When Zn3BeSe2Te2 (Pmm2) is calculated with SevenNet-l3i5 (machine-learned potential), the modulus of rigidity (Hill average) is 21.49 GPa, the Young's modulus E in the Hill approximation is 56.37 GPa, the Poisson's ratio ν_H in the Hill approximation is 0.311, the longitudinal acoustic velocity (polycrystalline average) is 3.899 km s⁻¹, the transverse elastic wave velocity in the polycrystal is 2.042 km s⁻¹ and the Θ_D (elastic) is 232.9 K.

When Ba2Pt3Zn5 (Ibam) is calculated with r²SCAN, the imaginary dielectric function ε_2 (interband only) at 0.5 eV is 75, the imaginary dielectric function ε_2 (interband only) at 0.75 eV is 41, the imaginary dielectric function ε_2 (interband only) at 1 eV is 35, the imaginary dielectric function ε_2 (interband only) at 1.25 eV is 27, the imaginary dielectric function ε_2 (interband only) at 1.5 eV is 23 and the imaginary dielectric function ε_2 (interband only) at 2 eV is 16.

We ran r2SCAN shifted to the HSE06 gap on Ir3SnBa2O12 (C2) and found that its calculated absorption onset energy minus bandgap is 0.01 eV, its direct absorption onset at α = 10 μm⁻¹ is 1.14 eV, its direct optical absorption coefficient α at λ = 589 nm is 47 per μm and its limiting efficiency of a 0.5-micrometre-thick solar cell based on the direct absorption spectrum is 32.9 %.

When In2Rh4CrMg (P4/mmm) is calculated with r²SCAN, the heat of formation is -0.47 eV atom⁻¹.

When XeF4 (I4/m) (at 8 GPa) is calculated with G0W0+BSE, the electron–hole binding energy of the lowest direct excitonic state is 2.154 eV, the lowest bright exciton energy is 5.748 eV and the refractive index at λ = 589 nm from the Bethe–Salpeter equation is 1.792.

We ran r²SCAN on Sc3Rh5B2 (P4/mbm) and found that its real part of the dielectric function at 633 nm is -0.08 and its ε_2 at 633 nm is 16.

We ran r2SCAN+rVV10 on C6H14O2S2 (P-1) and found that its magnitude of the S quadrupole coupling constant is 31.1 MHz and its highest NQR transition frequency for S is 15.8 MHz.

When AgCoBaP (P4/nmm) is calculated with r²SCAN, the elastic stiffness C11 is 120 GPa, the elastic stiffness C12 is 32.0 GPa, the elastic stiffness C13 is 32.8 GPa, the elastic stiffness C33 is 84.8 GPa, the elastic stiffness C44 is 10.5 GPa and the elastic stiffness C66 is 54.5 GPa.